Calculated properties

At the rVV10 level, Pd2Fe (P-3m1) shows a cell volume V (3 atoms) of 44.33 Å³. At the PBE level, MnTe (manganese telluride) (I-4m2) shows a cell volume V (Z = 2) of 122.2 Å³. According to r2SCAN+rVV10, 1T-tantalum ditelluride (P-3m1) has a cell volume V of 81.99 Å³ and a number of formula units Z of 1. According to r2SCAN, WTa6 (R-3) has a cell volume V (hexagonal axes) of 372.5 Å³ and a number of atoms in the cell of 21. At the r2SCAN+U level, Ni3MoO6 (P21/c) shows a cell volume V of 419.2 Å³ and a number of formula units Z of 4. According to r2SCAN, InGa2B3AsSb5 (Pmm2) has a cell volume V of 278.5 Å³ and a number of atoms in the cell of 12. According to r2SCAN, SiTa (I-4m2) has a cell volume V (4 atoms) of 66.77 Å³. At the PBE level, La4O4Se3 (Amm2) shows a cell volume V of 469.7 Å³ and a number of atoms in the cell of 22. According to PBEsol, In2Al3P3Sb2 (Imm2) has a cell volume V (20 atoms) of 511.2 Å³. At the LDA level, SnZr3 (P6_3/mmc) shows a cell volume V of 168.0 Å³, a number of formula units Z of 2 and a volume per atom of 21.00 Å³. According to r2SCAN, NiPS3 (nickel phosphorus trisulfide) (C2/m) has a cell volume V (20 atoms) of 389.2 Å³. At the r2SCAN level, MnYbB4 (P4/mmm) shows a cell volume V (6 atoms) of 62.88 Å³. According to GFN1-xTB (tight binding), In2Al4As4BiP (P3m1) has a cell volume V (12 atoms) of 298.1 Å³ and a volume per atom of 24.84 Å³. At the RPBE level, Y2O2Te (yttrium oxytelluride) (I4/mmm) shows a cell volume V (10 atoms) of 199.5 Å³. At the r2SCAN+rVV10 level, TiCuKTeSe2 (Cmcm) shows a cell volume V (Z = 4) of 591.1 Å³. At the r2SCAN level, CoPa2S6 (P21/c) shows a cell volume V of 352.6 Å³ and a number of atoms in the cell of 18. At the r2SCAN level, δ-TiH2 (Fm-3m) shows a cell volume V (12 atoms) of 85.73 Å³. At the r2SCAN level, Tl3LuCd4Zn6Mn2Sc2S18 (P2/m) shows a cell volume V (72 atoms) of 1621 Å³. According to r2SCAN, Cu4Pr2CaP4 (P-3m1) has a cell volume V of 204.7 Å³ and a number of atoms in the cell of 11. At the PBE level, TiMoCSn (Pmm2) shows a cell volume V of 73.31 Å³ and a number of formula units Z of 1. At the r2SCAN level, Ga4Pd2Ba3 (P-6m2) shows a cell volume V of 503.3 Å³ and a number of formula units Z of 2. At the r2SCAN+D3(BJ)-ATM+SOC level, LuAlBr4Cl2 (C2) shows a cell volume V of 457.9 Å³ and a number of formula units Z of 2. At the r2SCAN+D3(BJ)-ATM level, WScCa2S3O3 (P1) shows a cell volume V (10 atoms) of 169.6 Å³. At the HSE06 level, BiTi2SbAs2 (Cm) shows a cell volume V (Z = 2) of 233.9 Å³.